H₉InN₂O₈P₂ in Fdd2
functional: DFT-r2SCAN
largest electrons' part of the Pockels coefficient: 0.60 pm/V